Computed values

When PdSSe [P2₁/c] is calculated with PET-MAD-S 1.6 (machine-learned potential) (remark: doubtful: it relaxed to a cell whose proportions differ from the given one's by over 8%), the unit cell volume is 261.3 Å³, the number of formula units Z is 4 and the volume per atom is 21.77 Å³. When GeO₈Si₂Zr [I4̄m2] is calculated with SevenNet-0 (machine-learned potential), the conventional cell volume (Z = 2) is 252.9 Å³. When SnTi₂ [P6₃/mmc] is calculated with MS0, the unit cell volume (6 atoms) is 108.3 Å³ and the volume per atom is 18.05 Å³. We ran PET-OMat-S (machine-learned potential) on AgCuZr₂ [P4mm] and found that its unit cell volume is 75.67 Å³, its number of atoms in the cell is 4 and its volume per atom is 18.92 Å³. When Ca₂NbO₆Sc [Pmm2] is calculated with SevenNet-0 (machine-learned potential), the conventional cell volume (10 atoms) is 140.3 Å³ and the volume per atom is 14.03 Å³. We ran r²SCAN+rVV10 on In₂Se₅ [Cc] and found that its cell volume V (28 atoms) is 775.9 Å³. When B1 BaO is calculated with PET-OMAD-S (machine-learned potential), the unit cell volume (8 atoms) is 167.3 Å³ and the volume per atom is 20.91 Å³. We ran PBE+D3(BJ) on Cu₂Sb₂Se₅ [P3̄m1] and found that its cell volume is 191.9 Å³, its number of atoms in the cell is 9 and its volume per atom is 21.32 Å³.